Calculations on CsCl-type AgF with HSE06 + SOC yield an undoped conductivity σ divided by scattering time τ at 900 K of 0.010 ×10¹⁸ per Ω m s.

Calculations on BaS₃ (barium sulfide) (space group P-42₁m) with r2SCAN + SOC yield a σa/τ (undoped, 900 K) of 0.00021 ×10¹⁸ per Ω m s and an intrinsic c-axis conductivity normalised by the relaxation time τ at 900 K of 0.00011 ×10¹⁸ per Ω m s.

With HSE06 + SOC, we obtain for AgCdCuGeSe₄ (space group I-4) a σa/τ (undoped, 600 K) of 0.0021 ×10¹⁸ per Ω m s, a σa/τ (undoped, 900 K) of 0.047 ×10¹⁸ per Ω m s, an intrinsic c-axis conductivity normalised by the relaxation time τ at 600 K of 0.0022 ×10¹⁸ per Ω m s and an intrinsic c-axis conductivity normalised by the relaxation time τ at 900 K of 0.049 ×10¹⁸ per Ω m s.

With r2SCAN + SOC, we obtain for PtSnS4 (space group C2/m) an undoped conductivity σ divided by scattering time τ at 900 K of 0.0026 ×10¹⁸ per Ω m s.

With r2SCAN + SOC, we obtain for Li₂Si (lithium silicide) (space group R-3m) (remark: The undoped crystal's own electrons and holes change the coefficient by 10 μV/K or more up to 10²¹ per cm³ at 300 K, up to 10²¹ at 600 K and up to 10²¹ at 900 K, and the second set's often at heavier doping and lower temperature too. Those values, of which some even have their sign reversed, hang on the overlap, and on giving electrons and holes the same relaxation time. r2SCAN can close a real gap. HSE06 gives these bands no gap) an undoped conductivity σ divided by scattering time τ at 300 K of 350 ×10¹⁸ per Ω m s, an undoped conductivity σ divided by scattering time τ at 600 K of 350 ×10¹⁸ per Ω m s and an undoped conductivity σ divided by scattering time τ at 900 K of 350 ×10¹⁸ per Ω m s.

With HSE06 + SOC, we obtain for YSeS (space group Immm) an undoped conductivity σ divided by scattering time τ at 600 K of 0.00016 ×10¹⁸ per Ω m s and an undoped conductivity σ divided by scattering time τ at 900 K of 0.016 ×10¹⁸ per Ω m s.

Calculations on Y₂S₃ (yttrium sulfide) (space group Pnma) with HSE06 + SOC yield a σa/τ (undoped, 900 K) of 0.00051 ×10¹⁸ per Ω m s, a relaxation-time-normalized electrical conductivity of the undoped crystal parallel to the b axis at 900 K of 0.00070 ×10¹⁸ per Ω m s and an intrinsic c-axis conductivity normalised by the relaxation time τ at 900 K of 0.00064 ×10¹⁸ per Ω m s.

With HSE06 + SOC, we obtain for Nb2Se9 (space group P-1) a σ/τ (undoped, best-conducting axis, 900 K) of 0.0026 ×10¹⁸ per Ω m s, an undoped σ/τ along the second-best conducting axis at 900 K of 0.00080 ×10¹⁸ per Ω m s and an undoped σ/τ along the least conducting axis at 900 K of 0.00049 ×10¹⁸ per Ω m s.

Calculations on MgGa2SiAs4 (space group I-42m) with HSE06 + SOC yield an undoped conductivity σ divided by scattering time τ at 900 K of 0.00046 ×10¹⁸ per Ω m s.

Calculations on Zr₂Ni₂AlBi intermetallic (space group I-42d) with HSE06 + SOC yield a σa/τ (undoped, 600 K) of 0.021 ×10¹⁸ per Ω m s, a σa/τ (undoped, 900 K) of 0.36 ×10¹⁸ per Ω m s, an intrinsic c-axis conductivity normalised by the relaxation time τ at 600 K of 0.014 ×10¹⁸ per Ω m s and an intrinsic c-axis conductivity normalised by the relaxation time τ at 900 K of 0.25 ×10¹⁸ per Ω m s.

With r2SCAN + SOC, we obtain for GeSb₂Te₄ (space group Pbam) (remark: The undoped crystal's own electrons and holes change the coefficient by 10 μV/K or more up to 10¹⁸ per cm³ at 300 K, up to 10²⁰ at 600 K and up to 10²⁰ at 900 K, and the second set's often at heavier doping and lower temperature too. Those values, of which some even have their sign reversed, hang on the gap, and on giving electrons and holes the same relaxation time. r2SCAN usually makes a gap too narrow. HSE06 gives these bands a gap of 0.38 eV) an intrinsic c-axis conductivity normalised by the relaxation time τ at 300 K of 0.12 ×10¹⁸ per Ω m s, an intrinsic c-axis conductivity normalised by the relaxation time τ at 600 K of 1.9 ×10¹⁸ per Ω m s and an intrinsic c-axis conductivity normalised by the relaxation time τ at 900 K of 6.2 ×10¹⁸ per Ω m s.

With r2SCAN + SOC, we obtain for Al₂SiTe (space group I-42d) (remark: The undoped crystal's own electrons and holes change the coefficient by 10 μV/K or more up to 10¹⁸ per cm³ at 900 K, and the second set's often at heavier doping and lower temperature too. Those values hang on the gap, and on giving electrons and holes the same relaxation time. r2SCAN usually makes a gap too narrow. HSE06 gives these bands a gap of 1.45 eV) a σa/τ (undoped, 600 K) of 9.2e-05 ×10¹⁸ per Ω m s, a σa/τ (undoped, 900 K) of 0.0084 ×10¹⁸ per Ω m s, an intrinsic c-axis conductivity normalised by the relaxation time τ at 600 K of 5.5e-05 ×10¹⁸ per Ω m s and an intrinsic c-axis conductivity normalised by the relaxation time τ at 900 K of 0.0050 ×10¹⁸ per Ω m s.

Calculations on N₂STe₂Y₄ (space group C2/m) with r2SCAN + SOC (remark: The undoped crystal's own electrons and holes change the coefficient by 10 μV/K or more up to 10¹⁸ per cm³ at 900 K, and the second set's often at heavier doping and lower temperature too. Those values hang on the gap, and on giving electrons and holes the same relaxation time. r2SCAN usually makes a gap too narrow. HSE06 gives these bands a gap of 1.51 eV) yield an undoped conductivity σ divided by scattering time τ at 600 K of 0.00017 ×10¹⁸ per Ω m s and an undoped conductivity σ divided by scattering time τ at 900 K of 0.010 ×10¹⁸ per Ω m s.

Calculations on BMg₃N₃ (space group P4/mmm) with HSE06 + SOC yield a σa/τ (undoped, 900 K) of 0.0085 ×10¹⁸ per Ω m s and an intrinsic c-axis conductivity normalised by the relaxation time τ at 900 K of 0.0025 ×10¹⁸ per Ω m s.

Calculations on BaMg₂Bi₂ intermetallic (space group P-3m1) with HSE06 + SOC yield a σa/τ (undoped, 300 K) of 5.1e-05 ×10¹⁸ per Ω m s, a σa/τ (undoped, 600 K) of 0.032 ×10¹⁸ per Ω m s, a σa/τ (undoped, 900 K) of 0.38 ×10¹⁸ per Ω m s, an intrinsic c-axis conductivity normalised by the relaxation time τ at 600 K of 0.017 ×10¹⁸ per Ω m s and an intrinsic c-axis conductivity normalised by the relaxation time τ at 900 K of 0.19 ×10¹⁸ per Ω m s.

Calculations on AsS₂ (space group P2₁) with r2SCAN + SOC yield a σ/τ (undoped, best-conducting axis, 900 K) of 0.0021 ×10¹⁸ per Ω m s, an undoped σ/τ along the second-best conducting axis at 900 K of 0.00049 ×10¹⁸ per Ω m s and an undoped σ/τ along the least conducting axis at 900 K of 0.00025 ×10¹⁸ per Ω m s.

Calculations on CdZnTe₂ (cadmium zinc telluride) (space group Cm) with r2SCAN + SOC yield a σ/τ (undoped, best-conducting axis, 600 K) of 2.8e-05 ×10¹⁸ per Ω m s, a σ/τ (undoped, best-conducting axis, 900 K) of 0.0025 ×10¹⁸ per Ω m s, an undoped σ/τ along the second-best conducting axis at 600 K of 2.7e-05 ×10¹⁸ per Ω m s, an undoped σ/τ along the second-best conducting axis at 900 K of 0.0025 ×10¹⁸ per Ω m s, an undoped σ/τ along the least conducting axis at 600 K of 2.7e-05 ×10¹⁸ per Ω m s and an undoped σ/τ along the least conducting axis at 900 K of 0.0024 ×10¹⁸ per Ω m s.

With r2SCAN + SOC, we obtain for Ge7Si25 (space group P1) (remark: The undoped crystal's own electrons and holes change the coefficient by 10 μV/K or more up to 10¹⁸ per cm³ at 600 K and up to 10¹⁹ at 900 K, and the second set's often at heavier doping and lower temperature too. Those values hang on the gap, and on giving electrons and holes the same relaxation time. r2SCAN usually makes a gap too narrow. HSE06 gives these bands a gap of 1.03 eV) a σ/τ (undoped, best-conducting axis, 600 K) of 0.016 ×10¹⁸ per Ω m s, a σ/τ (undoped, best-conducting axis, 900 K) of 0.26 ×10¹⁸ per Ω m s, an undoped σ/τ along the second-best conducting axis at 600 K of 0.014 ×10¹⁸ per Ω m s, an undoped σ/τ along the second-best conducting axis at 900 K of 0.23 ×10¹⁸ per Ω m s, an undoped σ/τ along the least conducting axis at 600 K of 0.0091 ×10¹⁸ per Ω m s and an undoped σ/τ along the least conducting axis at 900 K of 0.17 ×10¹⁸ per Ω m s.

Calculations on monoclinic Cu2SiS3 (space group Cc) with r2SCAN + SOC (remark: The undoped crystal's own electrons and holes change the coefficient by 10 μV/K or more up to 10¹⁹ per cm³ at 900 K, and the second set's often at heavier doping and lower temperature too. Those values hang on the gap, and on giving electrons and holes the same relaxation time. r2SCAN usually makes a gap too narrow. HSE06 gives these bands a gap of 1.75 eV) yield an undoped conductivity σ divided by scattering time τ at 600 K of 0.00062 ×10¹⁸ per Ω m s and an undoped conductivity σ divided by scattering time τ at 900 K of 0.028 ×10¹⁸ per Ω m s.

Calculations on HfS₂ (hafnium sulfide) (space group R-3m) with r2SCAN + SOC (remark: The undoped crystal's own electrons and holes change the coefficient by 10 μV/K or more up to 10¹⁸ per cm³ at 900 K, and the second set's often at heavier doping and lower temperature too. Those values hang on the gap, and on giving electrons and holes the same relaxation time. r2SCAN usually makes a gap too narrow. HSE06 gives these bands a gap of 1.80 eV) yield an undoped conductivity σ divided by scattering time τ at 600 K of 5.5e-05 ×10¹⁸ per Ω m s and an undoped conductivity σ divided by scattering time τ at 900 K of 0.0064 ×10¹⁸ per Ω m s.

With r2SCAN + SOC, we obtain for K₂Mg₅Sn₃ intermetallic (space group I4/mmm) (remark: The undoped crystal's own electrons and holes change the coefficient by 10 μV/K or more up to 10²¹ per cm³ at 300 K, up to 10²¹ at 600 K and up to 10²¹ at 900 K, and the second set's often at heavier doping and lower temperature too. Those values, of which some even have their sign reversed, hang on the overlap, and on giving electrons and holes the same relaxation time. r2SCAN can close a real gap. HSE06 gives these bands no gap) an undoped conductivity σ divided by scattering time τ at 300 K of 25 ×10¹⁸ per Ω m s, an undoped conductivity σ divided by scattering time τ at 600 K of 34 ×10¹⁸ per Ω m s and an undoped conductivity σ divided by scattering time τ at 900 K of 44 ×10¹⁸ per Ω m s.

Calculations on Cu₂MoS₄ (copper molybdenum sulfide) (space group P-42m) with r2SCAN + SOC (remark: The undoped crystal's own electrons and holes change the coefficient by 10 μV/K or more up to 10¹⁸ per cm³ at 900 K, and the second set's often at heavier doping and lower temperature too. Those values hang on the gap, and on giving electrons and holes the same relaxation time. r2SCAN usually makes a gap too narrow. HSE06 gives these bands a gap of 1.82 eV) yield a σa/τ (undoped, 600 K) of 0.00012 ×10¹⁸ per Ω m s, a σa/τ (undoped, 900 K) of 0.010 ×10¹⁸ per Ω m s, an intrinsic c-axis conductivity normalised by the relaxation time τ at 600 K of 0.00016 ×10¹⁸ per Ω m s and an intrinsic c-axis conductivity normalised by the relaxation time τ at 900 K of 0.012 ×10¹⁸ per Ω m s.

With r2SCAN + SOC, we obtain for AsCa₃Sb (space group Pmmn) (remark: The undoped crystal's own electrons and holes change the coefficient by 10 μV/K or more up to 10¹⁸ per cm³ at 900 K, and the second set's often at heavier doping and lower temperature too. Those values hang on the gap, and on giving electrons and holes the same relaxation time. r2SCAN usually makes a gap too narrow. HSE06 gives these bands a gap of 1.19 eV) an undoped conductivity σ divided by scattering time τ at 600 K of 0.00029 ×10¹⁸ per Ω m s and an undoped conductivity σ divided by scattering time τ at 900 K of 0.014 ×10¹⁸ per Ω m s.

Calculations on Ru2As3P (space group Pm) with r2SCAN + SOC (remark: The undoped crystal's own electrons and holes change the coefficient by 10 μV/K or more up to 10¹⁸ per cm³ at 600 K and up to 10²⁰ at 900 K, and the second set's often at heavier doping and lower temperature too. Those values hang on the gap, and on giving electrons and holes the same relaxation time. r2SCAN usually makes a gap too narrow. HSE06 gives these bands a gap of 0.84 eV) yield an undoped σ/τ along the least conducting axis at 300 K of 0.00016 ×10¹⁸ per Ω m s, an undoped σ/τ along the least conducting axis at 600 K of 0.052 ×10¹⁸ per Ω m s and an undoped σ/τ along the least conducting axis at 900 K of 0.54 ×10¹⁸ per Ω m s.